Calculated properties

formula; symmetry; theory; result
half-Heusler TiRhSb; F-43m; LDA; "cell volume 218.4 Å³; number of atoms in the cell 12; volume per atom 18.20 Å³"
tetragonal CaCo2Ge2; I4/mmm; GGA-PBEsol; unit-cell volume (Z = 2) 156.3 Å³
cubic Ca2GeO4; Fd-3m; HSE; volume of the unit cell (Z = 8) 723.5 Å³
triclinic LiFeO(AsO4); P-1; r2SCAN+U; "unit cell volume 169.9 Å³; number of formula units Z 2"
orthorhombic Ti3Mo; Cmmm; r²SCAN; conventional cell volume (Z = 4) 263.1 Å³
zinc-blende SiGe; -; GGA-PBEsol; "unit cell volume 171.9 Å³; number of formula units Z 4"
monoclinic Tl3PaBr7; Cm; r2SCAN+rVV10; "cell volume V (Z = 2) 776.8 Å³; volume per atom 35.31 Å³"
CuGaRhS4; P4122; r²SCAN; "unit-cell volume 486.1 Å³; number of formula units Z 4"